TaTe2 (C2/m) by r2SCAN+rVV10 -> nearest neighbours (Ta–Te) 2.82 Å
tetragonal AgAu₅Ge (P4/mmm) by r²SCAN -> resistivity times mean free path along worst axis 11.1 ×10⁻¹⁶ Ω m²